Computed values

r²SCAN+rVV10 predicts that inverse perovskite La3NSn has a nearest-neighbour La–N distance of 2.54 angstrom and a nearest-neighbour La–Sn distance of 3.60 angstrom.
DFT (r2SCAN) predicts that HfNa2O11Si4 (#15) has a nearest-neighbour Si–O distance of 1.60 angstrom, a nearest-neighbour Hf–O distance of 2.04 angstrom and a nearest-neighbour Na–O distance of 2.35 angstrom.
DFT (r2SCAN) gives AgRuZn2 (#123) a nearest-neighbour Ag–Zn distance of 2.65 angstrom and a nearest-neighbour Ru–Zn distance of 2.65 angstrom.
DFT (r2SCAN) gives Mn3RhTi4 (#47) a nearest-neighbour Ti–Mn distance of 2.53 angstrom and a nearest-neighbour Ti–Rh distance of 2.63 angstrom.
DFT (r2SCAN) predicts that AlPd2Y6 (#71) has a smallest palladium–palladium separation d_min of 2.75 angstrom, a nearest-neighbour Y–Pd distance of 2.76 angstrom and a nearest-neighbour Y–Al distance of 3.09 angstrom.
DFT (r2SCAN) gives Mn2Zn5 (#15) a smallest zinc–zinc separation d_min of 2.64 angstrom and a nearest-neighbour Mn–Zn distance of 2.68 angstrom.
DFT (r2SCAN) gives La2NiSi (#11) a nearest-neighbour Ni–Si distance of 2.38 angstrom and a nearest-neighbour La–Ni distance of 2.80 angstrom.
DFT (r2SCAN) predicts that F3KSr (#62) has a nearest-neighbour Sr–F distance of 2.40 angstrom and a nearest-neighbour K–F distance of 2.64 angstrom.
DFT (r2SCAN) gives NiY2Zn (#38) a nearest-neighbour Ni–Zn distance of 2.60 angstrom, a nearest-neighbour Y–Ni distance of 2.83 angstrom and a nearest-neighbour Y–Zn distance of 2.91 angstrom.
DFT (r2SCAN) gives La9AlGe3S21 (R3) a nearest-neighbour Ge–S distance of 2.18 angstrom, a nearest-neighbour Al–S distance of 2.46 angstrom and a nearest-neighbour La–S distance of 2.81 angstrom.
DFT (r2SCAN) predicts that O4PTl (#63) has a nearest-neighbour P–O distance of 1.52 angstrom and a nearest-neighbour Tl–O distance of 2.14 angstrom.
DFT (r2SCAN) predicts that MgNi14W (#123) has a smallest nickel–nickel separation d_min of 2.45 angstrom, a nearest-neighbour Mg–Ni distance of 2.50 angstrom and a nearest-neighbour W–Ni distance of 2.50 angstrom.
DFT (r2SCAN) gives N4NpU (#166) a nearest-neighbour Np–N distance of 2.26 angstrom and a nearest-neighbour U–N distance of 2.27 angstrom.
r²SCAN+U+rVV10 predicts that FeI6Mn2 (#12) has a nearest-neighbour Fe–I distance of 2.84 angstrom and a nearest-neighbour Mn–I distance of 2.90 angstrom.
DFT (r2SCAN) gives C3Mo2Sc4Zn3 (#15) a nearest-neighbour Mo–C distance of 2.03 angstrom, a nearest-neighbour Sc–C distance of 2.27 angstrom and a smallest zinc–zinc separation d_min of 2.50 angstrom.
r²SCAN+rVV10 gives Cr2PaSe6Tl3 (#12) a nearest-neighbour Cr–Se distance of 2.63 angstrom, a nearest-neighbour Pa–Se distance of 2.79 angstrom and a nearest-neighbour Tl–Se distance of 3.24 angstrom.
DFT (r2SCAN) gives Cu2Pd4Zn3 (#164) a nearest-neighbour Pd–Cu distance of 2.56 angstrom, a nearest-neighbour Pd–Zn distance of 2.57 angstrom and a nearest-neighbour Cu–Zn distance of 2.60 angstrom.
r²SCAN+U gives CsO6U2 (#2) a nearest-neighbour U–O distance of 1.93 angstrom and a nearest-neighbour Cs–O distance of 3.08 angstrom.
DFT (r2SCAN) predicts that ScY3 (#63) has a smallest scandium–scandium separation d_min of 3.49 angstrom, a nearest-neighbour Y–Sc distance of 3.49 angstrom and a smallest yttrium–yttrium separation d_min of 3.51 angstrom.
DFT (r2SCAN) predicts that AlMgScZn (#216) has a nearest-neighbour Mg–Al distance of 2.87 angstrom, a nearest-neighbour Mg–Zn distance of 2.87 angstrom and a nearest-neighbour Sc–Zn distance of 2.87 angstrom.
DFT (r2SCAN) predicts that Hf2NbSn (P4/mmm) has a nearest-neighbour Hf–Nb distance of 3.00 angstrom and a nearest-neighbour Hf–Sn distance of 3.00 angstrom.
DFT (r2SCAN) gives SrMg3(P2O7)2 (P21/c) a nearest-neighbour P–O distance of 1.51 angstrom, a nearest-neighbour Mg–O distance of 2.06 angstrom and a nearest-neighbour Sr–O distance of 2.57 angstrom.
DFT (r2SCAN) predicts that V3W5 (#123) has a nearest-neighbour V–W distance of 2.67 angstrom.
DFT (r2SCAN) gives GeLa2Ni2Si (#187) a nearest-neighbour Ni–Ge distance of 2.36 angstrom, a nearest-neighbour Ni–Si distance of 2.36 angstrom and a nearest-neighbour La–Si distance of 3.19 angstrom.
r²SCAN+rVV10 gives Br8Cd2Cs3In (#164) a nearest-neighbour Cd–Br distance of 2.52 angstrom, a nearest-neighbour In–Br distance of 3.07 angstrom and a nearest-neighbour Cs–Br distance of 3.44 angstrom.
DFT (r2SCAN) gives TlAgHfSeS2 (P21/m) a nearest-neighbour Ag–S distance of 2.49 angstrom, a nearest-neighbour Hf–S distance of 2.57 angstrom, a nearest-neighbour Hf–Se distance of 2.65 angstrom and a nearest-neighbour Tl–S distance of 3.22 angstrom.
r²SCAN+U predicts that MnO3Pb (#15) has a nearest-neighbour Mn–O distance of 1.88 angstrom and a nearest-neighbour Pb–O distance of 2.53 angstrom.
r²SCAN+rVV10 gives Ba2Cs2Se6U (#12) a nearest-neighbour U–Se distance of 2.70 angstrom, a nearest-neighbour Ba–Se distance of 3.23 angstrom and a nearest-neighbour Cs–Se distance of 3.59 angstrom.
r²SCAN+U gives CoLi3MnO6 (#5) a nearest-neighbour Co–O distance of 1.83 angstrom, a nearest-neighbour Mn–O distance of 1.87 angstrom and a nearest-neighbour Li–O distance of 2.00 angstrom.
DFT (r2SCAN) gives CsF4IO (#62) a nearest-neighbour I–O distance of 1.75 angstrom, a nearest-neighbour I–F distance of 1.98 angstrom and a nearest-neighbour Cs–F distance of 3.15 angstrom.
r²SCAN+rVV10 gives Se4TeTi (#10) a nearest-neighbour Ti–Se distance of 2.57 angstrom and a nearest-neighbour Te–Se distance of 2.75 angstrom.
DFT (r2SCAN) predicts that As4CaMn6 (#187) has a nearest-neighbour Mn–As distance of 2.49 angstrom and a nearest-neighbour Ca–As distance of 3.02 angstrom.